Simulation summary

1. SrMgAl4 (P6/mmm), uniaxial strain ε = +2% along [11-20]: rVV10 (remark: doubtful: the k-mesh, or the interpolation on it, may be too coarse) elastic strain energy 1.433 meV atom⁻¹, uniaxial tensile stress (negative in compression) 1.364 GPa
2. Ni2CuAl (I4/mmm), (001) biaxial strain, ε = -1%: PET-OMat-S (machine-learned potential) elastic strain energy 1.133 meV atom⁻¹, half-trace of the in-plane stress tensor (compression negative) -1.547 GPa
3. Ir3B2 (Imma), uniaxial ε_[001] = -1.5%, ε⊥ = 0: MACE-MPA-0 (machine-learned potential) elastic strain energy 4.208 meV atom⁻¹, uniaxial tensile stress (negative in compression) -7.734 GPa
4. α-SnS (Pnma), -1.5% biaxial strain in the (001) plane: MS1 (remark: doubtful: the cell may not be fully relaxed) elastic strain energy -0.453 meV atom⁻¹, half-trace of the in-plane stress tensor (compression negative) -0.160 GPa
5. NaAgCdGeSe4 (I-4), +1% uniaxial strain along [100], other dimensions held: DFT (PBEsol) elastic strain energy 0.486 meV atom⁻¹, uniaxial tensile stress (negative in compression) 0.573 GPa
6. Zn3CoN (P4/mmm), uniaxial ε_[001] = +2%, ε⊥ = 0: SevenNet-0 (machine-learned potential) elastic strain energy 3.765 meV atom⁻¹, uniaxial tensile stress (negative in compression) 4.827 GPa
7. MgCN2 (R-3m), +2.25% (0001) biaxial strain, out-of-plane dimension fixed: DFT-LDA elastic strain energy 5.660 meV atom⁻¹, half-trace of the in-plane stress tensor (compression negative) 4.352 GPa
8. hexagonal Y2O3 (P-3m1), (0001) biaxial strain, ε = +0.8%: mBEEF elastic strain energy 1.655 meV atom⁻¹, half-trace of the in-plane stress tensor (compression negative) 2.382 GPa